NaZn2GaTe4 (sodium zinc gallium telluride) (space group I-42m) (temperature: 300, bands: hse06, carriers: holes, doping: 19) was studied in r2SCAN's bands fitted to HSE06's (without spin-orbit coupling), where its HSE06 energy gap Eg of the underlying band structure equals 1.90 eV.